Computed values

Task: estimate the DFT-PBE result for AgLaSTe (P2_1/c, no. 14).
Answer: cell volume V (Z = 4) 410.6 Å³

Q: What does DFT-r2SCAN give for tetragonal CaO3Ti?
A: The cell volume V is 223.6 Å³ and the number of formula units Z is 4.